{"compound": "Al2NiTi", "space_group": "Cmcm", "method": "DFT-PBEsol", "energy of formation [eV per atom]": -0.52}
{"compound": "HfCuKTe2S", "space_group": "Cmcm", "method": "r2SCAN+rVV10", "energy of formation [eV per atom]": -1.07}
{"compound": "half-Heusler titanium cobalt antimonide", "method": "LAK", "energy of formation [eV per atom]": -0.45}
{"compound": "Sn4Ge2SeS5", "space_group": "Cm", "method": "DFT (LDA)", "remark": "doubtful: it includes the strain energy of another functional's geometry", "energy of formation [eV per atom]": -0.43}